Simulation summary

| Crystal | Space group | Functional | Remark | Result |
|---|---|---|---|---|
| pyrochlore lanthanum dititanate | Fd-3m, No. 227 | DFT (PBE) | - | unit cell volume 1159 Å³; number of formula units Z 8 |
| InKI2 | P4/mmm, No. 123 | rev-vdW-DF2 | - | conventional cell volume (Z = 1) 149.4 Å³; volume per atom 37.34 Å³ |
| Nb3Ti3N | Fd-3m, No. 227 | r2SCAN meta-GGA | - | cell volume V (112 atoms) 1738 Å³; volume per atom 15.52 Å³ |
| NiB | P63/mmc | DFT (PBEsol) | - | unit cell volume 33.34 Å³; number of atoms in the cell 4 |
| LuYNaF7 | Amm2, No. 38 | DFT (PBEsol) | - | cell volume V (Z = 2) 325.0 Å³ |
| silicon dioxide (SiO2) | R32, No. 155 | DFT-LDA | - | cell volume (hexagonal axes, Z = 9) 419.4 Å³ |
| TaTi3 | Fm-3m | DFT (PBEsol) | doubtful | unit cell volume (Z = 4) 267.6 Å³ |
| Ti6Sr2O11N2 | Cm, No. 8 | r2SCAN meta-GGA | - | cell volume (42 atoms) 520.8 Å³; volume per atom 12.40 Å³ |
| PdCoSb2 | P-3m1, No. 164 | DFT (PBEsol) | - | cell volume 72.22 Å³; number of formula units Z 1 |
| Pb2Zr11N10 | P-3m1 | r2SCAN meta-GGA | - | cell volume 324.1 Å³; number of atoms in the cell 23; volume per atom 14.09 Å³ |
| cubic CsPbF3 | Pm-3m | DFT-LDA | - | unit cell volume (5 atoms) 106.1 Å³; volume per atom 21.23 Å³ |
| NbAlLaKO6 | F-43m, No. 216 | r2SCAN meta-GGA | - | unit cell volume (40 atoms) 470.4 Å³ |
| BiLuPo3 | R3m, No. 160 | HSE06+D3 | - | unit-cell volume (hexagonal axes, 15 atoms) 503.6 Å³ |
| Pt5Mo3 | P4/mmm, No. 123 | BEEF-vdW | - | unit cell volume 125.4 Å³; number of formula units Z 1 |
| vacancy-ordered double perovskite cesium hexaiodotellurate | - | r2SCAN+rVV10 | - | unit cell volume 1595 Å³; number of formula units Z 4; volume per atom 44.31 Å³ |
| Zn3CaO4 | C2/m, No. 12 | DFT-LDA | - | unit-cell volume (16 atoms) 162.9 Å³; volume per atom 10.18 Å³ |